SevenNet-0 (machine-learned potential) predicts that monoclinic Ga2InAsS3 (space group No. 8) has a unit-cell volume of 345.6 Å³ and a number of formula units Z of 2. TPSS gives cubic perovskite BaMoO3 (space group Pm-3m) a unit-cell volume of 66.46 Å³, a number of formula units Z of 1 and a volume per atom of 13.29 Å³. r²SCAN+D3(BJ) predicts that orthorhombic ZrSiO4 (zirconium silicate) (space group No. 65) has a unit-cell volume (12 atoms) of 122.7 Å³. SevenNet-l3i5 (machine-learned potential) predicts that CdAu3P6 (space group C2) has a unit-cell volume of 403.0 Å³ and a number of formula units Z of 2. PET-MAD-S 1.6 (machine-learned potential) predicts that In5Cu (space group P-3m1) has a unit-cell volume of 139.3 Å³ and a number of atoms in the cell of 6. r²SCAN+rVV10 predicts that trigonal LiSrAlSb2 (space group No. 156) has a unit-cell volume (Z = 1) of 138.8 Å³. r²SCAN+rVV10 predicts that Ag2Te (space group P-3m1) has a unit-cell volume of 141.2 Å³ and a number of atoms in the cell of 6. PET-MAD-S 1.6+D3(BJ) (machine-learned potential) gives monoclinic NbMo2ReS8 (space group No. 6) a unit-cell volume (Z = 1) of 216.1 Å³ and a volume per atom of 18.01 Å³. MACE-MPA-0 (machine-learned potential) predicts that rhombohedral RuCo2Si4 (space group No. 166) has a unit-cell volume (hexagonal axes) of 279.3 Å³ and a number of formula units Z of 3. r2SCAN predicts that orthorhombic BaSrSiO4 (space group No. 19) has a unit-cell volume of 414.4 Å³ and a number of atoms in the cell of 28. r2SCAN gives Er4Ir7Ge6 (space group Im-3m) a unit-cell volume (Z = 2) of 573.2 Å³. r2SCAN gives tetragonal ZrGeO4 (zirconium germanate) (space group No. 125) a unit-cell volume (12 atoms) of 124.0 Å³. r2SCAN gives tetragonal Ti5AgAl4 (space group No. 123) a unit-cell volume of 161.8 Å³ and a number of atoms in the cell of 10. PET-MAD-S 1.6 (machine-learned potential) gives GaAl3As4 (space group Amm2) a unit-cell volume of 366.4 Å³, a number of atoms in the cell of 16 and a volume per atom of 22.90 Å³. r2SCAN gives KAlO2 (space group I-42d) a unit-cell volume (16 atoms) of 229.6 Å³. r2SCAN predicts that monoclinic NaBC7 (space group No. 6) has a unit-cell volume (Z = 3) of 301.3 Å³. r2SCAN predicts that monoclinic Ta3NbCN3 (space group No. 6) has a unit-cell volume of 87.53 Å³, a number of formula units Z of 1 and a volume per atom of 10.94 Å³. HSE06 gives cubic SrSnS3 (space group No. 221) a unit-cell volume (5 atoms) of 123.7 Å³ and a volume per atom of 24.73 Å³. r2SCAN predicts that T2-MgAl2C2 (space group P-3m1) has a unit-cell volume of 56.75 Å³, a number of formula units Z of 1 and a volume per atom of 11.35 Å³. PBEsol predicts that orthorhombic GeSiO4 (space group No. 69) has a unit-cell volume of 952.3 Å³ and a number of formula units Z of 8. HSE06 gives zinc-blende InP (space group F-43m) a unit-cell volume (8 atoms) of 205.5 Å³ and a volume per atom of 25.69 Å³. PET-MAD-S 1.6 (machine-learned potential) gives TaNbAl4 (space group F-43m) a unit-cell volume (24 atoms) of 372.3 Å³. r2SCAN predicts that monoclinic BaSrCa2Au4Ag4 (space group No. 12) has a unit-cell volume (24 atoms) of 600.8 Å³. PBE gives cubic Ru (ruthenium) (space group No. 225) a unit-cell volume (4 atoms) of 55.92 Å³. MACE-MPA-0 (machine-learned potential) predicts that tetragonal NbS (niobium monosulfide) (space group No. 109) has a unit-cell volume (Z = 4) of 124.2 Å³ and a volume per atom of 15.52 Å³. r2SCAN predicts that MgIr2Si2 (space group I4/mmm) has a unit-cell volume (Z = 2) of 157.4 Å³ and a volume per atom of 15.74 Å³. PBEsol gives Ta2Nb3Pt (space group Cmmm) a unit-cell volume of 204.4 Å³ and a number of atoms in the cell of 12. PBE gives monoclinic Fe3NiAs8 (space group No. 10) a unit-cell volume (Z = 1) of 187.2 Å³ and a volume per atom of 15.60 Å³. r2SCAN predicts that SnCdS2 (space group P4/mmm) has a unit-cell volume (Z = 1) of 89.07 Å³. r2SCAN gives tetragonal MnGaSn (space group No. 129) a unit-cell volume of 113.5 Å³ and a number of atoms in the cell of 6. r2SCAN gives orthorhombic Cu3TaO4 (space group No. 65) a unit-cell volume (16 atoms) of 224.3 Å³. r2SCAN gives tetragonal CoGeO4 (space group No. 109) a unit-cell volume of 214.8 Å³ and a number of formula units Z of 4.